Computed values

Q: What does r²SCAN give for Cu₃Hg₂In₃Te₈ (P-4)?
A: The lowest optical phonon at the zone centre (negative if imaginary) is 23.20 cm⁻¹.

Task: estimate the PET-OMat-S (machine-learned potential) result for YRuCu (Imma) (under biaxial strain of -1% in the (001) plane).
Answer: lowest optical phonon at the zone centre (negative if imaginary) 104.7 cm⁻¹

Q: What does GGA-PBEsol give for HfIrCu (Cmcm) (+0.8% biaxial strain in the (010) plane)?
A: The lowest optical phonon at the zone centre (negative if imaginary) is 84.20 cm⁻¹.

Q: What does rVV10 give for Ge₂Bi₂O₅ (P-3m1)?
A: The lowest optical phonon at the zone centre (negative if imaginary) is -225.7 cm⁻¹.

Q: What does MACE-MPA-0 (machine-learned potential) give for Pb₄Be₂S₃Se₃ (C2/m)?
A: The lowest optical phonon at the zone centre (negative if imaginary) is 13.94 cm⁻¹.

Q: What does PBEsol+U give for Ti₂Os₃P₂ (R3m)?
A: The lowest optical phonon at the zone centre (negative if imaginary) is 102.8 cm⁻¹.

Q: What does r²SCAN give for Ga₄AlBN₆ (R3) (under uniaxial strain of -1% in the [0001] direction)?
A: The lowest optical phonon at the zone centre (negative if imaginary) is 166.4 cm⁻¹, the mean electronic relative permittivity is 5.143, the long-wavelength refractive index (mean over directions) is 2.268 and the birefringence (extraordinary less ordinary index) is 0.047.

Q: What does r²SCAN give for chalcopyrite BeSiN2 (I-42d)?
A: The lowest optical phonon at the zone centre (negative if imaginary) is 456.9 cm⁻¹.

Q: What does r²SCAN give for ordered Hf₀.₂₅Ti₀.₇₅Zn (I4/mmm)?
A: The lowest optical phonon at the zone centre (negative if imaginary) is 46.20 cm⁻¹.

Q: What does LDA give for RuO2 (P42/mnm)?
A: The lowest optical phonon at the zone centre (negative if imaginary) is 177.7 cm⁻¹.

Q: What does optB88-vdW give for Si₄GeC₃ (P-43m)?
A: The lowest optical phonon at the zone centre (negative if imaginary) is 218.3 cm⁻¹.

Task: estimate the r²SCAN result for Pd₂Ag₂Al (I4/mmm) (applied [100]–[001] shear of +1.5%).
Answer: lowest optical phonon at the zone centre (negative if imaginary) 79.88 cm⁻¹

Task: estimate the MACE-MPA-0 (machine-learned potential) result for MnRuAs₄ (P2/m).
Answer: lowest optical phonon at the zone centre (negative if imaginary) 101.0 cm⁻¹

Q: What does GFN1-xTB (tight binding) give for PbSe₂ (lead diselenide) (I4/mcm) (under uniaxial strain of -1.5% in the [100] direction)?
A: The lowest optical phonon at the zone centre (negative if imaginary) is 28.70 cm⁻¹.

Q: What does HSE give for Ti₂Bi (I4/mmm)?
A: The lowest optical phonon at the zone centre (negative if imaginary) is 70.83 cm⁻¹.

Task: estimate the PET-OMat-S (machine-learned potential) result for Sr₂Zn₂SiGe (P-6m2).
Answer: lowest optical phonon at the zone centre (negative if imaginary) 73.24 cm⁻¹

Task: estimate the r²SCAN result for TiGe (Pnma).
Answer: lowest optical phonon at the zone centre (negative if imaginary) 106.6 cm⁻¹

Q: What does GGA-PBEsol give for NiGaSn (F-43m)?
A: The lowest optical phonon at the zone centre (negative if imaginary) is 152.2 cm⁻¹, the electron-phonon coupling constant λ is 0.337 and the electrons' mean free path at 300 K is 14.12 nm.

Q: What does GGA-PBEsol give for Mg₂CdSe₂Te (Cmc2₁) (under uniaxial strain of -1% in the [100] direction)?
A: The lowest optical phonon at the zone centre (negative if imaginary) is 37.25 cm⁻¹, the mean electronic relative permittivity is 5.860 and the long-wavelength refractive index (mean over directions) is 2.421.

Task: estimate the GGA-PBEsol result for CoMn₃Ni₄ (P4/mmm) (under uniaxial strain of +2.4% in the [110] direction) (remark: not the ground state).
Answer: lowest optical phonon at the zone centre (negative if imaginary) 90.63 cm⁻¹

Q: What does r2SCAN+D3(BJ)-ATM give for YAsO3 (R3m)?
A: The lowest optical phonon at the zone centre (negative if imaginary) is 143.9 cm⁻¹, the mean electronic relative permittivity is 3.248, the long-wavelength refractive index (mean over directions) is 1.802 and the birefringence (extraordinary less ordinary index) is -0.081.

Q: What does MACE-MPA-0+D3(BJ) (machine-learned potential) give for Cd₄BeTe₅ (R3m)?
A: The lowest optical phonon at the zone centre (negative if imaginary) is 17.17 cm⁻¹.

Q: What does r²SCAN give for Co₅Al₄Ge (P4/mmm) (under uniaxial strain of +1% in the [001] direction)?
A: The lowest optical phonon at the zone centre (negative if imaginary) is 92.24 cm⁻¹.

Task: estimate the GGA-PBEsol result for In₂Al₂NAs₃ (P3m1) (constrained to the In₂Al₂NP₃ lattice).
Answer: lowest optical phonon at the zone centre (negative if imaginary) 27.19 cm⁻¹

Task: estimate the PET-MAD-S 1.6+D3(BJ) (machine-learned potential) result for MgHg3Te4 (P-43m).
Answer: lowest optical phonon at the zone centre (negative if imaginary) 22.62 cm⁻¹

Task: estimate the LDA result for PbTe (lead telluride) (P6₃/mmc) (under uniaxial strain of -1.6% in the [11-20] direction) (remark: doubtful: the smearing may have much effect on the result).
Answer: lowest optical phonon at the zone centre (negative if imaginary) 45.03 cm⁻¹

Q: What does LC-ωPBE+SOC give for HfTiN₂S (I4mm) (under biaxial strain of +0.5% in the (001) plane)?
A: The lowest optical phonon at the zone centre (negative if imaginary) is 55.43 cm⁻¹.

Task: estimate the HSE result for Ti₃Ir (P4/mmm).
Answer: lowest optical phonon at the zone centre (negative if imaginary) 154.2 cm⁻¹

Q: What does PET-OMAD-S (machine-learned potential) give for LaAgGa₆ (P4/mmm)?
A: The lowest optical phonon at the zone centre (negative if imaginary) is 15.59 cm⁻¹.

Q: What does PET-OMat-S (machine-learned potential) give for HfZrRh₂As₂ (P-4m2)?
A: The lowest optical phonon at the zone centre (negative if imaginary) is 119.2 cm⁻¹.

Q: What does GGA-PBEsol give for ordered MgS₀.₂₅Se₀.₇₅ (Pm-3m)?
A: The lowest optical phonon at the zone centre (negative if imaginary) is 80.25 cm⁻¹, the mean electronic relative permittivity is 6.391, the long-wavelength refractive index (mean over directions) is 2.528 and the birefringence (extraordinary less ordinary index) is 0.000.

Task: estimate the GGA-PBEsol result for cubic lutetium dihydride.
Answer: lowest optical phonon at the zone centre (negative if imaginary) 996.6 cm⁻¹, electron-phonon coupling constant λ 0.264 and electrons' mean free path at 300 K 12.02 nm